DFT results

Within r2SCAN+rVV10, Br$_{10}$CoY$_{6}$ (space group P-1, no. 2) is found to have an energy above hull of 0.0 meV/atom, a cohesive energy of 4.48 eV/atom and a density of 4.51 g/cm³.
K$_{2}$NaNpO$_{4}$ (space group P2/m, no. 10) was studied in r2SCAN+U, where its energy above hull equals 0.0 meV/atom and its density equals 5.23 g/cm³.
Within r2SCAN+rVV10, CsCeS2 (space group P63/mmc) is found to have an energy above hull of 0.0 meV/atom, a cohesive energy of 4.95 eV/atom and a density of 4.46 g/cm³.
BrCl$_{3}$Cs$_{2}$Pd (space group Amm2, no. 38) was studied in r2SCAN+rVV10, where its energy above hull equals 12 meV/atom, its cohesive energy equals 3.24 eV/atom and its density equals 3.58 g/cm³.
MgO$_{6}$TeZn$_{2}$ (space group C2/c, no. 15) was studied in r²SCAN, where its energy above hull equals 89 meV/atom, its cohesive energy equals 4.08 eV/atom, its density equals 5.02 g/cm³ and its formation energy with spin-orbit coupling equals -1.674 eV/atom.
Within r2SCAN+rVV10, C$_{9}$H$_{9}$CuNO$_{2}$S (space group P-1, no. 2) is found to have an energy above hull of 309 meV/atom, a cohesive energy of 4.79 eV/atom and a density of 1.94 g/cm³.
Ca2MgAsP (space group Cmc21) was studied in r²SCAN, where its energy above hull equals 11 meV/atom, its cohesive energy equals 3.68 eV/atom and its density equals 2.88 g/cm³.
Bi$_{2}$BrLuO$_{4}$ (space group P4/mmm, no. 123) was studied in r²SCAN, where its energy above hull equals 0.0 meV/atom, its cohesive energy equals 4.85 eV/atom, its density equals 8.94 g/cm³ and its formation energy with spin-orbit coupling equals -2.035 eV/atom.
Within r²SCAN, BrP$_{7}$Sr$_{2}$ (space group P2$_{1}$3, no. 198) is found to have an energy above hull of 0.0 meV/atom, a cohesive energy of 3.73 eV/atom and a density of 3.24 g/cm³.
C6H13Cl2CoN5O4 (space group P-1) was studied in r2SCAN+rVV10, where its energy above hull equals 184 meV/atom, its cohesive energy equals 4.35 eV/atom and its density equals 1.97 g/cm³.